Calculated properties

## P₁₄Sr₃ (space group P2₁/c)
DFT-r2SCAN results
elastic constant C46: 1.6 GPa

## Ca₂PPt₆ (space group C2/m)
DFT-r2SCAN results
elastic constant C11: 253 GPa
elastic constant C12: 102 GPa
elastic constant C13: 135 GPa
elastic constant C22: 268 GPa
elastic constant C23: 124 GPa
elastic constant C33: 202 GPa

## AsHSr₂ (space group P2₁/c)
r2SCAN+rVV10 results
elastic constant C46: -2.4 GPa

## GePtSiY (space group Cmcm)
DFT-r2SCAN results
elastic constant C44: 49.2 GPa
elastic constant C55: 46.1 GPa
elastic constant C66: 41.9 GPa

## Rh₂Si₂Tm (space group I4/mmm)
DFT-r2SCAN results
elastic constant C11: 278 GPa
elastic constant C12: 140 GPa
elastic constant C13: 105 GPa
elastic constant C33: 293 GPa
elastic constant C44: 93.1 GPa
elastic constant C66: 135 GPa

## MgPtZn3 (space group P21/m)
DFT-r2SCAN results
elastic constant C46: -11.5 GPa

## LaSnY₂ (space group Cmcm)
DFT-r2SCAN results
elastic constant C11: 65.1 GPa
elastic constant C12: 33.8 GPa
elastic constant C13: 37.6 GPa
elastic constant C22: 99.4 GPa
elastic constant C23: 33.6 GPa
elastic constant C33: 70.0 GPa

## AlCu₂GeLa (space group P4/nmm)
DFT-r2SCAN results
elastic constant C11: 188 GPa
elastic constant C12: 39.0 GPa
elastic constant C13: 74.1 GPa
elastic constant C33: 139 GPa
elastic constant C44: 70.2 GPa
elastic constant C66: 52.6 GPa

## TiMo5Si2 (space group P-4m2)
DFT-r2SCAN results
elastic constant C11: 472 GPa
elastic constant C12: 129 GPa
elastic constant C13: 136 GPa
elastic constant C33: 454 GPa
elastic constant C44: 125 GPa
elastic constant C66: 118 GPa

## La2IrZn3 (space group Cm)
DFT-r2SCAN results
elastic constant C46: 10.2 GPa

## BCaPdPt₂ (space group P4/mmm)
DFT-r2SCAN results
remark: elastically unstable
elastic constant C11: 284 GPa
elastic constant C12: 89.6 GPa
elastic constant C13: 111 GPa
elastic constant C33: 194 GPa
elastic constant C44: 9.2 GPa
elastic constant C66: -14.7 GPa

## B₃ScV (space group Cmcm)
DFT-r2SCAN results
elastic constant C11: 408 GPa
elastic constant C12: 106 GPa
elastic constant C13: 103 GPa
elastic constant C22: 554 GPa
elastic constant C23: 59.0 GPa
elastic constant C33: 550 GPa

## AuCHf₂ (space group Cmcm)
DFT-r2SCAN results
elastic constant C11: 325 GPa
elastic constant C12: 97.4 GPa
elastic constant C13: 95.1 GPa
elastic constant C22: 308 GPa
elastic constant C23: 134 GPa
elastic constant C33: 347 GPa

## CaCoSr (space group C2/m)
r2SCAN+rVV10 results
elastic constant C44: 15.9 GPa
elastic constant C55: 15.9 GPa
elastic constant C66: 4.3 GPa
elastic constant C15: 1.7 GPa
elastic constant C25: -1.3 GPa
elastic constant C35: -0.7 GPa

## C₁₄H₁₄N₄O₄ (space group P1̄)
r2SCAN+rVV10 results
elastic constant C11: 46.4 GPa
elastic constant C12: 25.9 GPa
elastic constant C13: 22.1 GPa
elastic constant C22: 30.7 GPa
elastic constant C23: 15.7 GPa
elastic constant C33: 21.7 GPa

## HfZr3Co4 (space group Pmmm)
DFT-r2SCAN results
elastic constant C44: 75.5 GPa
elastic constant C55: 68.8 GPa
elastic constant C66: 69.2 GPa

## Bi₂HfP₂Zr₃ (space group P3m1)
DFT-r2SCAN results
elastic constant C11: 177 GPa
elastic constant C12: 70.5 GPa
elastic constant C13: 86.3 GPa
elastic constant C33: 193 GPa
elastic constant C44: 102 GPa
elastic constant C14: -0.3 GPa

## Cu₃MnO₁₄V₄ (space group P1)
r2SCAN+U results
elastic constant C45: -10.3 GPa
elastic constant C46: 2.1 GPa
elastic constant C56: 2.9 GPa

## Au₂ScZr (space group Pm)
DFT-r2SCAN results
elastic constant C44: 71.7 GPa
elastic constant C55: 4.8 GPa
elastic constant C66: 68.3 GPa
elastic constant C15: -0.1 GPa
elastic constant C25: -4.4 GPa
elastic constant C35: 12.1 GPa

## CaCoZn (space group Cm)
DFT-r2SCAN results
elastic constant C46: 3.7 GPa

## CaGa₂P₂ (space group R3̄m)
DFT-r2SCAN results
elastic constant C11: 153 GPa
elastic constant C12: 31.8 GPa
elastic constant C13: 34.9 GPa
elastic constant C33: 132 GPa
elastic constant C44: 50.7 GPa
elastic constant C14: 17.4 GPa

## SnTaS4 (space group C2/m)
r2SCAN+rVV10 results
elastic constant C44: 45.9 GPa
elastic constant C55: 30.7 GPa
elastic constant C66: 18.3 GPa
elastic constant C15: -13.4 GPa
elastic constant C25: -2.6 GPa
elastic constant C35: -34.2 GPa

## Zr3CoIn (space group C2/m)
DFT-r2SCAN results
elastic constant C46: 3.2 GPa

## Ba3Co2O8 (space group R-3m)
r2SCAN+U results
elastic constant C11: 118 GPa
elastic constant C12: 57.9 GPa
elastic constant C13: 52.0 GPa
elastic constant C33: 142 GPa
elastic constant C44: 36.9 GPa
elastic constant C14: -7.7 GPa